compound; method; result
ScNi2 on BP(001); r2SCAN; interfacial energy σ 0.33 J m-2
Tb/AlP(001) Schottky contact; r2SCAN; interfacial energy σ -1.91 J m-2
La/α-Ga2O3(11-20) Schottky contact; r2SCAN; interfacial energy σ -7.85 J m-2
La5Si3/Si(111) Schottky contact, with interfacial P; r2SCAN; interfacial energy σ -0.54 J m-2
MoNi3/Si(111) Schottky contact; r2SCAN; interfacial energy σ -0.48 J m-2
Y3Si5 on Si(111), with segregated Mg; r2SCAN; interfacial energy σ 0.38 J m-2
gold–molybdenum interface; r2SCAN; "interfacial energy γ 0.828 J m-2; W_sep 3.09 J m-2"
TiSb/Si(111) Schottky contact; r2SCAN; interfacial energy σ 0.67 J m-2
ScNi/AlN(10-10) Schottky contact; r2SCAN; interfacial energy σ 1.06 J m-2
Mg2La/AlGaN2(000-1) Schottky contact; r2SCAN; interfacial energy σ 0.03 J m-2
TaRu/SiGe(110) Schottky contact; r2SCAN; interfacial energy σ 0.10 J m-2
Zr2Si/O-terminated diamond(001) Schottky contact; r2SCAN; interfacial energy σ -4.72 J m-2
RhSn2 on 3C-SiC(001); r2SCAN; interfacial energy σ 1.15 J m-2
In on BP(110); r2SCAN; interfacial energy σ 1.37 J m-2
Ni2Si/Si(001) Schottky contact, with interfacial Sb; r2SCAN; interfacial energy σ 1.27 J m-2
MgAu/AlN(10-10) Schottky contact; r2SCAN; interfacial energy σ 1.81 J m-2